Computed values

formula & space group & functional & result \\
\hline
monoclinic In$_2$GaAlAs$_4$ & Cm, #8 & PBE & cell volume 425.0 Å³; number of formula units Z 2; volume per atom 26.56 Å³ \\
orthorhombic carbon diselenide & Pbcn, #60 & vdW-DF2 & volume of the conventional unit cell (Z = 4) 387.7 Å³; volume per atom 32.31 Å³ \\
LiZn2GaSe4 & I-42m & MACE-MPA-0 (machine-learned potential) & volume of the unit cell 380.7 Å³; number of atoms in the cell 16 \\
orthorhombic SrCaPt$_2$Ga & Imm2, #44 & HSE06 & conventional cell volume 226.6 Å³; number of atoms in the cell 10; volume per atom 22.66 Å³ \\
rhombohedral tungsten(IV) sulfide & - & PET-MAD-S 1.6+D3(BJ) (machine-learned potential) & unit-cell volume (hexagonal axes) 160.9 Å³; number of formula units Z 3 \\
triclinic C$_{12}$H$_8$N$_2$O$_4$ & P$\bar{1}$, #2 & r2SCAN+D3(BJ) & cell volume V (Z = 1) 239.2 Å³ \\
orthorhombic SrCuScTe$_3$ & Cmcm, #63 & r2SCAN+rVV10 & volume of the conventional unit cell (24 atoms) 659.8 Å³ \\
trigonal NaBaLaBr$_6$ & P3, #143 & WC & volume of the unit cell (9 atoms) 266.9 Å³; volume per atom 29.65 Å³ \\
tetragonal Sb$_2$Sr$_2$MgFe$_2$O$_8$ & I4/mmm, #139 & PBE+D3(BJ) & volume of the unit cell 401.7 Å³; number of formula units Z 2 \\
CdHgZn2Se4 & Cm & PET-OMAD-S (machine-learned potential) & volume of the conventional unit cell 405.0 Å³; number of formula units Z 2 \\
orthorhombic Y$_2$NiGe$_6$ & Amm2, #38 & PBEsol & unit-cell volume (18 atoms) 335.5 Å³; volume per atom 18.64 Å³ \\
hexagonal barium monotelluride & P6$_3$/mmc, #194 & r2SCAN+rVV10 & unit cell volume (Z = 4) 347.5 Å³ \\
rhombohedral Y$_2$GaC & R$\bar{3}$m, #166 & r2SCAN+SOC & volume of the conventional unit cell (hexagonal axes, Z = 3) 255.3 Å³ \\
orthorhombic CrAgAl$_2$ & Pmma, #51 & r2SCAN & volume of the unit cell (Z = 20) 1240 Å³ \\
orthorhombic ZnMnO$_2$ & Pmn2$_1$, #31 & r2SCAN+U & cell volume (8 atoms) 100.5 Å³; volume per atom 12.56 Å³ \\
rhombohedral Zn$_2$In$_2$O$_5$ & R3m, #160 & PBEsol & cell volume V (hexagonal axes, Z = 3) 347.7 Å³; volume per atom 12.88 Å³ \\
tetragonal niobium monoarsenide & I4$_1$md, #109 & TPSS & conventional cell volume (Z = 4) 141.5 Å³ \\
tetragonal Ta$_3$NbMo$_2$ & P4/mmm, #123 & SevenNet-0 (machine-learned potential) & cell volume V 104.4 Å³; number of atoms in the cell 6 \\
Zn4SSe3 & P3m1 & HSE06 & volume of the unit cell (8 atoms) 178.9 Å³ \\
tetragonal KLaHf$_2$O$_6$ & I$\bar{4}$2m, #121 & vdW-DF & unit-cell volume 285.6 Å³; number of formula units Z 2; volume per atom 14.28 Å³ \\
γ-Ag$_5$Zn$_8$ & - & r2SCAN & unit cell volume (Z = 4) 801.8 Å³; volume per atom 15.42 Å³ \\
Ga2Nb3S6 & R32 & r2SCAN+rVV10 & unit cell volume (hexagonal axes) 677.2 Å³; number of atoms in the cell 33 \\
tetragonal Hf$_2$SnSiO$_8$ & I$\bar{4}$m2, #119 & MACE-MPA-0+D3(BJ) (machine-learned potential) & cell volume V 290.6 Å³; number of atoms in the cell 24; volume per atom 12.11 Å³ \\
tetragonal ZnInGaS$_4$ & I$\bar{4}$, #82 & r2SCAN+rVV10 & volume of the unit cell 307.7 Å³; number of formula units Z 2 \\
tetragonal ZrTiPd$_2$Cu$_2$Al$_2$ & P$\bar{4}$m2, #115 & PBEsol & conventional cell volume 118.7 Å³; number of formula units Z 1 \\
Be2Cd2S3Se & P3m1 & PET-OMat-S (machine-learned potential) & cell volume 165.4 Å³; number of formula units Z 1 \\
cubic Ac$_2$ZnGe & Fm$\bar{3}$m, #225 & PET-OMat-S (machine-learned potential) & unit cell volume (Z = 4) 472.7 Å³ \\
cubic HfCu$_2$In & Fm$\bar{3}$m, #225 & PET-OMAD-S (machine-learned potential) & cell volume (16 atoms) 252.1 Å³; volume per atom 15.76 Å³ \\
cubic SrZrO3 & Pm-3m & optB86b-vdW & volume of the conventional unit cell (Z = 1) 71.52 Å³; volume per atom 14.30 Å³ \\
orthorhombic Mn$_2$ZrWO$_8$ & Amm2, #38 & PET-OMat-S (machine-learned potential) & unit cell volume (24 atoms) 334.3 Å³ \\
tetragonal LaOsP & P4/nmm, #129 & PBE & volume of the conventional unit cell 134.5 Å³; number of atoms in the cell 6 \\
tetragonal yttrium chromate(V) & I4$_1$/amd, #141 & PBE+U & unit cell volume 323.8 Å³; number of formula units Z 4 \\